Calculated properties

crystal & space group & functional & lowest optical vibration at Γ [cm⁻¹] \\
\hline
Na2CoGeO4 & Pc & r2SCAN+U & 101 \\
barium nickel oxide (BaNi4O8) & R-3m, no. 166 & r2SCAN+U & 65 \\